Computed values

According to DFT (r2SCAN), the (100) face of triclinic Al$_{11}$Mn$_{4}$ (terminated by a half layer of Al, with Al and 2 Al beneath) has a change in distance of the outermost Al atoms from the slab midplane on relaxation of -0.15 angstrom.
At the DFT (r2SCAN) level, LaCuSn$_{3}$ intermetallic (Cmmm, orthorhombic) shows an interband ε$_{2}$ at 3 eV of 15 and an interband ε$_{2}$ at 5 eV of 7.7.
According to DFT (r2SCAN), CaPd3In5 (Cmcm) has an intensity reflection coefficient at 450 nm of 54 %, an intensity reflection coefficient at 550 nm of 59 %, an intensity reflection coefficient at 633 nm of 62 % and an intensity reflection coefficient at 650 nm of 63 %.
According to r2SCAN+rVV10, calcium cadmium bromide (Ca$_{2}$CdBr$_{6}$) (C2/m, monoclinic) has a theoretical E$_{g}$^dir of 3.70 eV.
At the r2SCAN+rVV10 shifted to the HSE06 gap level, GeTeSe (P1) shows a theoretical blueshift of the absorption onset from the bandgap of 0.16 eV, a linear absorption coefficient (direct transitions, 589 nm) of 15 per μm and an ideal solar cell efficiency for a 0.5 μm thick absorber with direct absorption only of 24.5 %.
At the DFT (r2SCAN) level, Hf$_{2}$FeCo$_{2}$ intermetallic (Immm, orthorhombic) shows a DOS(E$_{F}$) of 0.78 per eV per atom.
At the HSE12s level, K$_{2}$SSb$_{2}$Se$_{3}$ (P1, triclinic) (at 8 GPa) shows a theoretical band-gap energy of 1.03 eV.
According to DFT (r2SCAN), strontium calcium cadmium oxide (SrCaCd$_{2}$O$_{4}$) (Cmmm, orthorhombic) has a total magnetic moment per atom of 0.00 μ_B/atom.
According to r2SCAN + spin-orbit coupling, electrons in O$_{4}$STe (Ima2, orthorhombic) has a thermopower S with 1e+18 carriers/cm³ at 600 K of -695 μV K⁻¹, a thermopower S with 1e+19 carriers/cm³ at 600 K of -496 μV K⁻¹, a thermopower S with 1e+20 carriers/cm³ at 600 K of -299 μV K⁻¹ and a thermopower S with 1e+21 carriers/cm³ at 600 K of -115 μV K⁻¹.
According to DFT-PBEsol, scandium titanium nitride (Sc$_{4}$TiN$_{5}$) (I4/mmm, tetragonal) has a frequency of the lowest Γ-point optical mode (negative values denote imaginary frequencies) of 164.4 cm^-1.
At the DFT (r2SCAN) level, C$_{2}$Se$_{3}$TeY$_{6}$ (C2/m, monoclinic) shows a Drude plasma energy ħΩ_p of 2.67 eV, an rms Fermi velocity ⟨v_F²⟩^(1/2) of 4.01 ×10⁵ m/s, a ρ$_{0}$ × λ of 30.1 ×10⁻¹⁶ Ω m², a minimum plasma energy ħω_p of 2.24 eV, an ω$_{p}$,max of 3.30 eV and a ρ × λ (best axis) of 20.7 ×10⁻¹⁶ Ω m².
According to DFT (r2SCAN), Zr$_{2}$V$_{3}$Mo intermetallic (R$\bar{3}$m, rhombohedral) has a shear modulus of 35.1 GPa, a Young's modulus E of 97.2 GPa, a Poisson's coefficient ν of 0.38, a theoretical density of 7.02 g/cc, a B of 140 GPa and a universal anisotropy factor A$_{U}$ of 0.22.
At the PBEsol+DMFT level, platinum nickel silicide (PtNi$_{2}$Si$_{4}$) (R$\bar{3}$m, rhombohedral) (at 3 GPa) shows a largest long-lived d-shell local moment in the paramagnetic state of 0.000 μB, a highest instantaneous on-site magnetic moment of the d electrons of 0.967 μB and a quasiparticle mass renormalisation of 1.040.
At the DFT (r2SCAN) level, Cr$_{4}$Mn intermetallic (C2/m, monoclinic) shows a Cr 3d PDOS at E$_{F}$ (states/eV/Cr atom) of 0.53 and a Mn 3d PDOS at E$_{F}$ (states/eV/Mn atom) of 0.90.
According to r2SCAN with HSE06 band edges, the point defect Cl$_{\mathrm{O}}$ in rhombohedral DyFO has a number of singly occupied orbitals in the +1 charge state of 0.00, a number of singly occupied orbitals in the 0 charge state of 1 and a number of singly occupied orbitals in the -1 charge state of 0.00.
According to r2SCAN+rVV10, a-Zr$_{29}$Al$_{8.7}$O$_{44.9}$N$_{17.4}$ (remark: a learned potential made the glass) has a mass per unit volume of 5.07 g/cc.
At the DFT (LDA) level, Sn3Si5Ge8 (Pm) shows a theoretical HOMO-LUMO energy gap ΔE$_{HL}$ of 0.000 eV.
At the r2SCAN + spin-orbit coupling level, MnFe$_{5}$Rh$_{6}$ intermetallic (Cmmm, orthorhombic) shows a spin magnetisation of 1.95 T.
At the DFT (r2SCAN) level, Mg5Rh4Ga2 (P-1) shows an electric field gradient V$_{zz}$ at Ga of -4.60 ×10²¹ V/m², a gallium electric field gradient (EFG) asymmetry parameter of 0.40, an unsigned quadrupole coupling constant (QCC) of Ga of 19.0 MHz and a frequency of the uppermost Ga NQR line of 9.76 MHz.
At the DFT (r2SCAN) level, Zr$_{4}$ZnGa$_{3}$ intermetallic (Pmm2, orthorhombic) shows a Drude plasma energy ħΩ_p of 3.76 eV, an rms Fermi velocity ⟨v_F²⟩^(1/2) of 4.12 ×10⁵ m/s, a ρ$_{0}$ × λ of 14.7 ×10⁻¹⁶ Ω m², a minimum plasma energy ħω_p of 2.75 eV, an ω$_{p}$,max of 5.11 eV and a ρ × λ (best axis) of 7.79 ×10⁻¹⁶ Ω m².
According to r2SCAN+rVV10, CdCu$_{2}$GeSe$_{3}$Te (Cm, monoclinic) has an atomic volume of 24.1 Å3/atom.
According to HSE06 + spin-orbit coupling, holes in AuBaFTe (P4/nmm, tetragonal) has a highest power factor normalised by the relaxation time at 600 K with a Seebeck coefficient of magnitude no less than 100 microvolts per K of 12 ×10¹⁰ W/(m K² s).
According to r2SCAN+rVV10, cesium chromium sulfide (Cs$_{4}$CrS$_{4}$) (P4$_{2}$/nmc, tetragonal) has an E$_{hull}$ of 0.0 meV per atom, a cohesive energy E$_{c}$ of 3.41 eV per atom and a theoretical density of 3.70 g/cc.
At the r2SCAN, against HSE06's band edges level, the point defect P$_{\mathrm{S}}$ in Ag$_{2}$GeMgS$_{4}$ (I$\bar{4}$, tetragonal) shows an acceptor ionization energy of 1.34 eV, a classical capture barrier of 1.42 eV and a photon energy at the acceptor emission maximum of 1.12 eV.
According to DFT (r2SCAN), La5Th3Ge6 (Amm2) has a heat of formation of -0.78 eV per atom.
At the GW (G0W0 from r2SCAN) level, lutetium zinc oxide (Lu$_{2}$ZnO$_{4}$) (C2/m, monoclinic) shows a theoretical band-gap energy of 4.98 eV.
According to DFT-PBEsol, strontium iron zinc oxide (Sr$_{2}$FeZnO$_{6}$) (Fm$\bar{3}$m, cubic) (at 6 GPa) has a theoretical band-gap energy of 0.00 eV.
At the DFT (r2SCAN) level, gallium germanide (Ga$_{2}$Ge$_{7}$) (P2$_{1}$/m, monoclinic) shows an atomic volume of 22.3 Å3/atom.
According to r2SCAN + spin-orbit coupling, La6Ge3S14 (P3) has a Seebeck coefficient α at 900 K without doping of -390 μV K⁻¹.
According to DFT (r2SCAN), AgBiIn4S8 (R3m) has an electron density-of-states effective mass of 0.24 m0, an electron effective density of states (Nc) at room temperature of 2.9e+18 cm⁻³, a gap to the next-higher conduction band of 1.09 eV, a hole effective mass m$_{p}$* of 1.4 m0, a valence-band density-of-states effective mass of 6.2 m0 and a N$_{v}$ at room temperature of 3.9e+20 cm⁻³.
At the LDA (VWN) level, MoPtTe4 (P-3m1) shows a total magnetic moment per atom of 0.02 μ_B/atom.
According to DFT (r2SCAN), HfAuZn$_{2}$ intermetallic (Cmcm, orthorhombic) has a hafnium 5d occupation number per atom of 3.5, an occupied Hf 5d band centre relative to E$_{F}$ of -2.14 eV, a gold 5d occupation number per atom of 9.6, an occupied Au 5d band centre relative to E$_{F}$ of -5.34 eV, a zinc 3d occupation number per atom of 9.9 and an occupied Zn 3d band centre relative to E$_{F}$ of -7.43 eV.